Calculated properties

| Formula | Space group | Theory | Smallest HSE06 direct gap between the first and second conduction bands near the band edge (up to 5 eV) [eV] |
|---|---|---|---|
| PbSn2PoTe2 | Pnma | HSE06 | 0.08 |